We ran r2SCAN+rVV10 on C7H5Cl2N3 in P-1 and found that its C 2p electron count per atom (filled states) is 2.5, its VBM-referenced center of mass of the occupied C 2p partial DOS is -4.98 eV, its H 1s electron count per atom (filled states) is 0.6, its VBM-referenced center of mass of the occupied H 1s partial DOS is -6.45 eV, its N 2p electron count per atom (filled states) is 3.7 and its VBM-referenced center of mass of the occupied N 2p partial DOS is -4.43 eV.
When ilmenite-type ZnSnO₃ (uniaxial strain ε = -3% along [0001]) is calculated with mBJ, the conduction-band effective mass is 0.31 mₑ.
We ran r2SCAN+rVV10 on Tl₃Ce₂MnS₆ in C2/m, #12 and found that its Tl 6s electron count per atom (filled states) is 1.9, its barycentre of the filled part of the Tl 6s band referenced to the Fermi energy is -4.73 eV, its Tl 6p electron count per atom (filled states) is 0.9, its Ce 5d electron count per atom (filled states) is 2.0, its Ce 4f electron count per atom (filled states) is 1.1 and its barycentre of the filled part of the Ce 4f band referenced to the Fermi energy is -0.83 eV.
When Na₃Ag₃MnCl₈ in R-3m, #166 is calculated with r2SCAN+SOC, the magnetocrystalline anisotropy K is 0.0023 MJ/m³ and the MAE is 0.0049 meV per magnetic atom.
We ran DFT (r2SCAN) on VMnB₂ in Pnma, #62 and found that its electric field gradient (EFG) Vzz at vanadium nuclei is 4.57 ×10²¹ V/m², its ηQ(V) is 0.20, its magnitude of e²qQ/h at the V site is 5.74 MHz, its highest V NQR frequency is 1.22 MHz, its electric field gradient (EFG) Vzz at manganese nuclei is 4.51 ×10²¹ V/m² and its ηQ(Mn) is 0.41.
We ran DFT (r2SCAN) on La₂RhZn₃ in Pmm2, #25 and found that its Zn 3d electron count per atom (filled states) is 9.9 and its barycentre of the filled part of the Zn 3d band referenced to the Fermi energy is -7.34 eV.
When Ti₆Al₂C in Fm-3m, #225 is calculated with DFT (r2SCAN), the mean Bader atomic volume of titanium is 13.0 Å³, the mean Bader atomic volume of aluminum is 23.7 Å³ and the mean Bader atomic volume of carbon is 13.8 Å³.
When Lu₂PdAg in P4/mmm, #123 is calculated with vdW-DF2 (remark: without LO-TO splitting), the maximum zone-center phonon frequency (no LO-TO splitting) is 110 1/cm.
We ran r2SCAN+rVV10 shifted to the HSE06 gap on CsSrTmBr6 in P312 (remark: 4f levels left out) and found that its absorption threshold for vertical transitions at α = 1 μm⁻¹ is 6.12 eV, its calculated excess of the optical onset over the energy gap is 0.08 eV, its absorption threshold for vertical transitions at α = 10 μm⁻¹ is 6.23 eV, its 589 nm absorption coefficient due to k-conserving transitions is 0.00 per μm and its maximum theoretical PV efficiency for a 0.5-micrometer-thick absorber (direct absorption only) is 0.0 %.
When Cs₄Ca₂Cl₄IBr₃ in Amm2, #38 (uniaxial strain ε = +0.5% along [010]) is calculated with DFT (LDA), the conduction-band effective mass is 0.35 mₑ.
When Ba₈Al₁₀O₅(BO₃)₁₂ in P-1, #2 is calculated with DFT (r2SCAN), the E_form is -3.08 eV atom⁻¹.
We ran hybrid DFT (HSE06) on Rb₂YAcO₄ in P2/m, #10 and found that its calculated smallest direct gap is 4.25 eV, its calculated band gap in the presence of spin-orbit coupling is 3.94 eV and its calculated min. direct gap (incl. SOC) is 4.04 eV.
We ran DFT (r2SCAN) on Ti₉NbAl₂ in P4/mmm, #123 and found that its magnitude of e²qQ/h at the Al site is 1.17 MHz and its highest Al NQR frequency is 0.351 MHz.
When amorphous B75N18H7 at 2.469 g/cm³ is calculated with r2SCAN+rVV10 (remark: a learned potential made the glass), the Young's modulus E is 369.441 GPa, the mean coordination is 4.969, the mean bond length is 1.703 angstrom, the formation energy is -0.175 eV atom⁻¹ and the hydrostatic stress (compression positive) is 2.971 GPa.
When calcite-type GaBO₃ (temperature: 300) is calculated with DFT (r2SCAN), the c-axis lattice thermal conductivity at 300 K from the Boltzmann transport equation with r2SCAN is 17.49 W m-1 K-1.
When a Cu antisite on the Zn site (Cu_Zn) in CuZn₃InS₅ in P1, #1 (on the 1a site, fractional coordinates 0.99, 0.4, 0.79) is calculated with DD-RSH-CAM (remark: further charges may be stable), the (−1/0) level relative to the valence band maximum is 1.55 eV and the (−1/0) level's depth below the conduction band minimum is 1.34 eV.
When Zr₂IrAl₈ in P4/mmm, #123 is calculated with DFT (r2SCAN), the E_form is -0.62 eV atom⁻¹.
When the Sr–Zr complex (Sr_Hf–Zr_Hf) in m-HfO₂ is calculated with hybrid DFT (HSE06) (remark: shallow levels aren't counted), the most negative thermodynamically stable charge state is -2 e.
When the Sb vacancy (V_Sb) in stibnite Sb₂S₃ in Pnma, #62 (Wyckoff 4c, x = 0.03, y = 0.25, z = 0.17, in the chemical potential limit that most favors the defect) is calculated with r2SCAN+rVV10 with HSE06 band edges (remark: further charges may be stable), the formation energy for EF in the middle of the band gap is 0.41 eV.
When CsBeVSe3 in Cmcm is calculated with r2SCAN+rVV10, the minimum Be–Se interatomic distance is 2.23 angstrom, the minimum V–Se interatomic distance is 2.58 angstrom and the minimum Cs–Se interatomic distance is 3.55 angstrom.
We ran hybrid DFT (HSE06) on the Li vacancy (V_Li) in LiSeF₅ in Cc, #9 (remark: further charges may be stable) and found that its (−1/0) level relative to the valence band maximum is 1.29 eV and its (−1/0) level's depth below the conduction band minimum is 5.87 eV.
When CdGa₃₉N₄₀ in I-4, #82 is calculated with DFT (r2SCAN), the density ρ is 6.14 g/cm3, the formation energy with respect to competing phases is 42 meV/atom, the crystal binding energy relative to isolated atoms is 4.39 eV atom⁻¹ and the DOS at EF is 0.14 per eV per atom.
We ran DFT (r2SCAN) on Ti3SnO8 in P2 (at 600 K) and found that its lattice thermal conductivity is 4.1 W m-1 K-1, its isotopically pure κph is 4.1 W m-1 K-1, its lattice thermal conductivity at a grain size of 100 nm is 3.4 W m-1 K-1, its lattice component of thermal diffusivity is 1.2 mm²/s, its volumetric heat capacity at constant volume is 3.57 MJ/(m³ K) and its anharmonic phonon linewidth as a percentage of phonon frequency (weighted by heat capacity) is 5.0.
We ran DFT (r2SCAN) on TiTa(PO4)3 in R3c (remark: signs depend on the cell's orientation) and found that its Pockels coefficient r33 is -1.20 pm/V, its Pockels coefficient r22 is 0.79 pm/V, its Pockels coefficient r13 is 0.67 pm/V and its Pockels coefficient r51 is 0.42 pm/V.
When Mg on Na's site in NaVO2F2 in P21 is calculated with r2SCAN with HSE06 band edges (remark: further charges may be stable), the (0/+1) level relative to the valence band maximum is 2.69 eV and the (0/+1) level's depth below the conduction band minimum is 1.17 eV.
We ran r2SCAN+rVV10 on P63/mmc Zn(0001) on I4mm BaSrTi2O6(110) [perovskite (100)] and found that its shortest interatomic distance across the interface is 1.95 angstrom and its interface dipole barrier is 2.25 eV.
When Rb2MgSnCl6 in Fm-3m is calculated with r2SCAN+rVV10, the average volume per atom is 28.8 Å³/atom.
When SnNb4Se8 in C2/m is calculated with hybrid DFT (HSE06), the calculated band gap in the presence of spin-orbit coupling is 0.00 eV.
When SrNiBi₂ in C2/m, #12 is calculated with r2SCAN+rVV10, the Fermi-level DOS including spin-orbit effects is 0.72 per eV per atom.
We ran BEEF-vdW on Hg₃ZnS₂Te₂ in Pmm2, #25 ((001) plane strained biaxially by +2.4%) (remark: doubtful: the result may have an error that comes from the set-up or the analysis; without LO-TO splitting) and found that its maximum zone-center phonon frequency (no LO-TO splitting) is 221 1/cm.
When ZnAlPSe in R3m (+2.4% biaxial strain in the (0001) plane) is calculated with hybrid DFT (HSE06), the calculated bandgap is 2.83 eV.
When La₂RhGe₃ in Fmmm, #69 is calculated with DFT (r2SCAN), the Fermi-level DOS projected onto La 5d orbitals (per eV per La atom) is 0.36, the Fermi-level DOS projected onto La 4f orbitals (per eV per La atom) is 0.036, the Fermi-level DOS projected onto Rh 4d orbitals (per eV per Rh atom) is 0.20, the Fermi-level DOS projected onto Ge 4s orbitals (per eV per Ge atom) is 0.005 and the Fermi-level DOS projected onto Ge 4p orbitals (per eV per Ge atom) is 0.16.